Simulation summary

Calculations on AgHfO(PO4) (C2/c) (at 300 K) with r²SCAN yield a lattice thermal conductivity within one 100 nm grain (a) of 1.3 W/(m K), a lattice thermal conductivity within one 100 nm grain (b) of 1.1 W/(m K) and a lattice thermal conductivity within one 100 nm grain (c) of 2.0 W/(m K).
With r²SCAN, we obtain for Cu2HgGeSeS3 (Cm) (at 300 K) a lattice thermal conductivity within one 100 nm grain (a) of 1.1 W/(m K), a lattice thermal conductivity within one 100 nm grain (b) of 1.1 W/(m K) and a lattice thermal conductivity within one 100 nm grain (c) of 0.85 W/(m K).
With r²SCAN, we obtain for ordered Mg0.5Hg0.5S (R3m) (at 300 K) a lattice thermal conductivity within one 100 nm grain (a) of 3.4 W/(m K), a lattice thermal conductivity within one 100 nm grain (b) of 3.4 W/(m K) and a lattice thermal conductivity within one 100 nm grain (c) of 0.83 W/(m K).
Calculations on Ca2Zn2P3 (C2/m) (at 300 K) with r²SCAN yield a lattice thermal conductivity within one 100 nm grain (a) of 1.7 W/(m K), a lattice thermal conductivity within one 100 nm grain (b) of 3.3 W/(m K) and a lattice thermal conductivity within one 100 nm grain (c) of 1.9 W/(m K).
With r²SCAN, we obtain for Ca5Ge3O11 (P-1) (at 600 K) a lattice thermal conductivity within one 100 nm grain (a) of 1.4 W/(m K), a lattice thermal conductivity within one 100 nm grain (b) of 1.4 W/(m K) and a lattice thermal conductivity within one 100 nm grain (c) of 1.2 W/(m K).
With r²SCAN+U, we obtain for ZnCo2F6 (P-31m) (at 300 K) a lattice thermal conductivity within one 100 nm grain (a) of 4.8 W/(m K), a lattice thermal conductivity within one 100 nm grain (b) of 4.8 W/(m K) and a lattice thermal conductivity within one 100 nm grain (c) of 4.5 W/(m K).
Calculations on ZnGa2Se4 (P-42m) (at 600 K) with r²SCAN yield a lattice thermal conductivity within one 100 nm grain (a) of 3.5 W/(m K), a lattice thermal conductivity within one 100 nm grain (b) of 3.5 W/(m K) and a lattice thermal conductivity within one 100 nm grain (c) of 2.4 W/(m K).
With r²SCAN+rVV10, we obtain for AgCd2AlTe4 (I-42m) (at 300 K) a lattice thermal conductivity within one 100 nm grain (a) of 1.1 W/(m K), a lattice thermal conductivity within one 100 nm grain (b) of 1.1 W/(m K) and a lattice thermal conductivity within one 100 nm grain (c) of 1.1 W/(m K).
With r²SCAN+rVV10, we obtain for KTbGeS4 (P2_1) (at 300 K) a lattice thermal conductivity within one 100 nm grain (a) of 1.2 W/(m K), a lattice thermal conductivity within one 100 nm grain (b) of 1.1 W/(m K) and a lattice thermal conductivity within one 100 nm grain (c) of 0.53 W/(m K).
With r²SCAN, we obtain for Sc2S3 (C2/c) (at 300 K) a lattice thermal conductivity within one 100 nm grain (a) of 2.9 W/(m K), a lattice thermal conductivity within one 100 nm grain (b) of 3.2 W/(m K) and a lattice thermal conductivity within one 100 nm grain (c) of 3.9 W/(m K).
With r²SCAN+rVV10, we obtain for Sb2OSe2 (C2/m) (at 300 K) a lattice thermal conductivity within one 100 nm grain (a) of 0.61 W/(m K), a lattice thermal conductivity within one 100 nm grain (b) of 3.9 W/(m K) and a lattice thermal conductivity within one 100 nm grain (c) of 0.72 W/(m K).
Calculations on MnAl2TiO6 (R3) (at 600 K) with r²SCAN+U yield a lattice thermal conductivity within one 100 nm grain (a) of 3.9 W/(m K), a lattice thermal conductivity within one 100 nm grain (b) of 3.9 W/(m K) and a lattice thermal conductivity within one 100 nm grain (c) of 3.7 W/(m K).
Calculations on MnFeTi2O6 (P1) (at 600 K) with r²SCAN+U yield a lattice thermal conductivity within one 100 nm grain (a) of 3.3 W/(m K), a lattice thermal conductivity within one 100 nm grain (b) of 3.3 W/(m K) and a lattice thermal conductivity within one 100 nm grain (c) of 3.0 W/(m K).
With r²SCAN, we obtain for Sm3MnGaS7 (P6_3) (at 600 K) a lattice thermal conductivity within one 100 nm grain (a) of 0.73 W/(m K), a lattice thermal conductivity within one 100 nm grain (b) of 0.73 W/(m K) and a lattice thermal conductivity within one 100 nm grain (c) of 1.1 W/(m K).
Calculations on BaCaZnAs2 (Cmc2_1) (at 600 K) with r²SCAN+rVV10 yield a lattice thermal conductivity within one 100 nm grain (a) of 1.3 W/(m K), a lattice thermal conductivity within one 100 nm grain (b) of 0.78 W/(m K) and a lattice thermal conductivity within one 100 nm grain (c) of 0.87 W/(m K).
With r²SCAN+rVV10, we obtain for 2H-LaBr2 (P63/mmc) (at 600 K) a lattice thermal conductivity within one 100 nm grain (a) of 2.3 W/(m K), a lattice thermal conductivity within one 100 nm grain (b) of 2.3 W/(m K) and a lattice thermal conductivity within one 100 nm grain (c) of 0.34 W/(m K).